DFT results

Calculations on Sr2PdP2 (space group C2/m) with r2SCAN yield an elastic constant C11 of 106 GPa, an elastic constant C12 of 34.1 GPa, an elastic constant C13 of 49.2 GPa, an elastic constant C22 of 129 GPa, an elastic constant C23 of 40.0 GPa and an elastic constant C33 of 99.9 GPa.